Calculated properties

Formula, Symmetry, Method, Remark, Result
GeSb4Se7, "P-3m1, no. 164", r2SCAN+rVV10, -, unit-cell volume 315.2 Å³; number of atoms in the cell 12
Na3LiO4, "Amm2, no. 38", PBEsol, -, unit-cell volume 221.5 Å³; number of formula units Z 2
SrMn2Si2O8, P1, PBE+U, -, unit-cell volume (Z = 1) 179.3 Å³; volume per atom 13.79 Å³
LuY2O4Cl, "P4/mmm, no. 123", PBE, -, unit-cell volume (Z = 1) 133.6 Å³
FeIrNi, Imm2, BLYP, not the ground state; doubtful, unit-cell volume 74.66 Å³; number of formula units Z 2
AlB2N3, I-4m2, PW91, -, unit-cell volume 88.66 Å³; number of atoms in the cell 12
USn, "P63/mmc, no. 194", PBEsol, -, unit-cell volume 110.7 Å³; number of formula units Z 2; volume per atom 27.67 Å³
PbFe2TiO6, "R3, no. 146", SevenNet-l3i5 (machine-learned potential), -, unit-cell volume (hexagonal axes) 359.5 Å³; number of formula units Z 3
NaAsNBr, "R3m, no. 160", PET-MAD-S 1.6 (machine-learned potential), -, "unit-cell volume (hexagonal axes, 12 atoms) 208.3 Å³"
LiTiP2Se6, "C2, no. 5", r2SCAN+rVV10, -, unit-cell volume (20 atoms) 467.2 Å³
SrCaFe2O6, "P4/mmm, no. 123", PBE, -, unit-cell volume (10 atoms) 110.6 Å³
LaRu3B2, "P6/mmm, no. 191", PBE, -, unit-cell volume (6 atoms) 82.32 Å³
Zn2Al3, "R-3m, no. 166", BLYP, -, "unit-cell volume (hexagonal axes, Z = 3) 251.9 Å³"
Ti15Sn4TcO40, "P-1, no. 2", r2SCAN, -, unit-cell volume 648.6 Å³; number of atoms in the cell 60; volume per atom 10.81 Å³
Ni8Sn7Ge(BO3)16, R-3, r2SCAN+U, -, unit-cell volume (hexagonal axes) 2246 Å³; number of formula units Z 3
Ti3V2N5, "R-3m, no. 166", GFN1-xTB (tight binding), -, "unit-cell volume (hexagonal axes, Z = 3) 251.9 Å³; volume per atom 8.398 Å³"
Ti2PN, "P4/nmm, no. 129", r2SCAN+rVV10, -, unit-cell volume (Z = 2) 106.8 Å³
2H-VSe2, -, optB86b-vdW, -, unit-cell volume (6 atoms) 120.7 Å³
PdO2, "Pnnm, no. 58", rev-vdW-DF2, -, unit-cell volume (6 atoms) 63.60 Å³
Ba2TiSnO6, "Fm-3m, no. 225", MS2, -, unit-cell volume 535.7 Å³; number of atoms in the cell 40; volume per atom 13.39 Å³
Hg2CdTe3, I4/mmm, HSE06, -, unit-cell volume (Z = 2) 336.9 Å³
VPtAl2, "P4/mmm, no. 123", vdW-DF2, -, unit-cell volume (4 atoms) 60.79 Å³
tau-Ta2Co21B6, -, r2SCAN, -, unit-cell volume (Z = 4) 1141 Å³
Ni3Ga7, "Im-3m, no. 229", r2SCAN, -, unit-cell volume (40 atoms) 585.2 Å³; volume per atom 14.63 Å³
RbKI2O6, "Pm, no. 6", r2SCAN, -, unit-cell volume (10 atoms) 182.5 Å³
Ag2CoTi2S6, "C2/m, no. 12", r2SCAN, -, unit-cell volume 439.6 Å³; number of formula units Z 2
Ti4PdAg, "Cmmm, no. 65", EAM (force field), doubtful: it relaxed to a cell whose proportions differ from the given one's by over 8%, unit-cell volume (12 atoms) 209.7 Å³
ZrTiO4, C2/m, SevenNet-0+D3(BJ) (machine-learned potential), -, unit-cell volume 314.5 Å³; number of atoms in the cell 24; volume per atom 13.10 Å³
InGa4As5, "R3m, no. 160", PET-OMat-S (machine-learned potential), -, unit-cell volume (hexagonal axes) 749.7 Å³; number of atoms in the cell 30
GdCu3O3, "P2/c, no. 13", r2SCAN, -, unit-cell volume (Z = 4) 390.3 Å³; volume per atom 13.94 Å³
Hf3C2, P4/mbm, MS1, -, unit-cell volume 133.3 Å³; number of atoms in the cell 10
SrAg2SiSe4, "I-42m, no. 121", r2SCAN+rVV10, -, unit-cell volume (16 atoms) 393.1 Å³